First-principles data

r²SCAN+U+rVV10 run on rhombohedral Y2CoSnO6 [R-3m] finished: total magnetization = 0.00 μB per formula unit
r²SCAN+rVV10 run on orthorhombic SrPdTl2 [Cmcm] finished: net moment = 0.00 μB/formula unit
r2SCAN run on tetragonal Na4SnSe4 [P-42_1c] finished: total magnetization = 0.00 μB per formula unit
PBEsol run on trigonal Ba4Ir2O9 [P-3m1] finished: net magnetic moment = 3.70 μB per formula unit
r2SCAN run on cubic MoSI [F-43m] finished: magnetic moment = 0.00 μB/formula unit
r²SCAN+rVV10 run on trigonal Mg2CdBi2 [P3m1] finished: magnetic moment per formula unit = 0.00 μB
r2SCAN run on tetragonal Ta2Ru3 [I4/mmm] (remark: the magnetic order is undecided) finished: total magnetization = 0.48 μB per formula unit
r2SCAN run on monoclinic CsNaZnO2 [C2/c] finished: net magnetic moment = 0.00 μB/formula unit
r2SCAN run on cubic ScOs3C [Pm-3m] finished: net moment = 0.00 μB/formula unit
r2SCAN run on trigonal Mg2TaON2 [P-3m1] finished: magnetic moment per formula unit = 0.00 μB
LDA run on monoclinic BiVSe2Te2 [P2/m] finished: magnetic moment = 0.00 μB/formula unit
r2SCAN run on monoclinic Al2Ti7O15 [C2/m] (remark: the magnetic order is undecided) finished: net moment = 3.23 μB/formula unit
r2SCAN run on rhombohedral CdSnBi [R-3m] finished: total spin moment = 0.00 μB/formula unit
r²SCAN+rVV10 run on rhombohedral ZrTeI [R-3m] finished: magnetic moment per formula unit = 0.89 μB
r²SCANh run on blythite (Mn5Si3O12) finished: total magnetization = 23.0 μB per formula unit
r2SCAN run on Ca11Re4O24 [I41] finished: magnetic moment per formula unit = 2.00 μB
HSE06+D3 run on hexagonal LaI3 (lanthanum(III) iodide) [P6_3/mmc] finished: net magnetic moment = 0.00 μB/formula unit
r²SCAN+rVV10 run on triclinic Ga2GeO5 [P-1] finished: magnetic moment = 0.00 μB per formula unit
r2SCAN run on P-phase sodium metaniobate finished: magnetic moment = 0.00 μB per formula unit
mTASK run on rhombohedral GdOH [R-3m] (remark: other calculations of this phase find no net moment) finished: total magnetic moment = 7.00 μB/formula unit
r²SCAN+U+rVV10 run on orthorhombic KLiMn2O4 [Pmn2_1] finished: net moment per formula unit = 0.00 μB
r²SCAN+rVV10 run on C15 HfFe2 [Fd-3m] finished: net magnetic moment = 3.71 μB per formula unit
r2SCAN run on orthorhombic CuMnNbS4 [Imma] finished: net moment per formula unit = 0.00 μB
AM05 run on orthorhombic FePtCu [Imm2] finished: total magnetization = 3.24 μB per formula unit